Calculations on a Cl substitutional on O ($\mathrm{Cl_{O}}$) in α-Al$_{2}$O$_{3}$ in R$\bar{3}$c with HSE06 (remark: the host may rearrange around Cl_O(-1); shallow levels aren't counted) yield a minimum stable defect charge q of -1 e.

Calculations on a Ti–H defect pair ($\mathrm{Ti_{Si}}$–$\mathrm{H_{i}}$) in β-Si$_{3}$N$_{4}$ in P6$_{3}$/m with HSE06 (remark: some electrons of Ti_Si–H_i(-3) may be the host's own; shallow levels aren't counted) yield a minimum stable defect charge q of -3 e.

With HSE06, we obtain for a Ta substitutional on Hf ($\mathrm{Ta_{Hf}}$) in ordered Hf$_{0.5}$Zr$_{0.5}$O$_{2}$ in Pc (ordered arrangement of the alloy atoms) (remark: some electrons of Ta_Hf(-4) may be the host's own; shallow levels aren't counted) a minimum stable defect charge q of -4 e.